Calculated properties

rhombohedral B1 Ga3 P4 (R3m, #160) by HISS => conventional cell volume (hexagonal axes, 24 atoms) 428.3 Å³, volume per atom 17.84 Å³
ZrSiO4 (Pmc21) by rigid-ion Morse (force field) => unit cell volume (Z = 2) 210.2 Å³
monoclinic Hf1 N16 Ti11 (Pm, #6) by PBEsol => unit-cell volume 277.6 Å³, number of formula units Z 1
orthorhombic Fe3 Ga2 Si4 (Cmcm, #63) by r2SCAN => conventional cell volume (Z = 4) 441.3 Å³
hexagonal In1 S2 Sc1 (P6_3/mmc, #194) by r²SCANh => unit cell volume 180.3 Å³, number of atoms in the cell 8
rhombohedral Tb1 Te2 Tl1 (R-3m, #166) by r²SCAN+rVV10 => volume of the conventional unit cell (hexagonal axes, 12 atoms) 412.1 Å³
monoclinic F2 O4 Pb2 S1 (C2/c, #15) by PBE => cell volume 546.5 Å³, number of formula units Z 4, volume per atom 15.18 Å³
orthorhombic In2 Ni1 Y5 (Pbam, #55) by r2SCAN => volume of the unit cell (16 atoms) 428.8 Å³
tetragonal O2 V1 (I4/m, #87) by MACE-MPA-0 (machine-learned potential) (remark: doubtful: it relaxed to a cell whose proportions differ from the given one's by over 8%) => unit cell volume 306.5 Å³, number of atoms in the cell 24, volume per atom 12.77 Å³
orthorhombic Al1 As3 Ga2 (Imm2, #44) by PBE+D4 => volume of the conventional unit cell (Z = 2) 273.1 Å³
SnSeO5 (C2/c) by PET-OMat-S (machine-learned potential) => cell volume V (28 atoms) 420.7 Å³, volume per atom 15.02 Å³
bcc Au by PBEsol => unit cell volume (2 atoms) 34.17 Å³, volume per atom 17.09 Å³
triclinic Au1 La3 S6 (P-1, #2) by r²SCAN+SOC => unit cell volume 260.2 Å³, number of formula units Z 1
orthorhombic Br1 F3 (Cmc2_1, #36) by r²SCAN+rVV10 => unit cell volume 238.6 Å³, number of atoms in the cell 16
orthorhombic Hg1 Pb1 S1 Se4 Sn4 Te1 (Cmmm, #65) by PET-MAD-S 1.6 (machine-learned potential) => cell volume V (Z = 2) 662.2 Å³, volume per atom 27.59 Å³
rhombohedral Mg4 Pd3 Zn1 (R-3m, #166) by PET-MAD-S 1.6 (machine-learned potential) => cell volume V (hexagonal axes) 383.6 Å³, number of formula units Z 3
hexagonal Mo1 Se2 Te2 W1 (P-6m2, #187) by rev-vdW-DF2 => cell volume V (6 atoms) 137.1 Å³, volume per atom 22.84 Å³
orthorhombic ordered Hf0.25Zr0.75O2 (Amm2, #38) by PET-OMat-S+D3(BJ) (machine-learned potential) => conventional cell volume 269.7 Å³, number of atoms in the cell 24
rhombohedral Ag1 Li1 (R-3m, #166) by vdW-DF-cx => volume of the conventional unit cell (hexagonal axes) 95.25 Å³, number of formula units Z 3
trigonal ordered In0.75Ga0.25N (P3m1, #156) by GFN1-xTB (tight binding) => cell volume V (8 atoms) 129.1 Å³
Pt3Pd2In (Fddd) by r2SCAN => conventional cell volume 758.6 Å³, number of atoms in the cell 48
monoclinic Cl6 K1 Mn1 Tl1 (Pc, #7) by r²SCAN+rVV10 => volume of the conventional unit cell (18 atoms) 470.9 Å³, volume per atom 26.16 Å³
orthorhombic Be1 Se1 Te3 Zn3 (Amm2, #38) by r2SCAN => unit cell volume 408.8 Å³, number of formula units Z 2, volume per atom 25.55 Å³
cubic As1 Cr1 Te1 (P2_13, #198) by r2SCAN => cell volume 260.9 Å³, number of atoms in the cell 12, volume per atom 21.74 Å³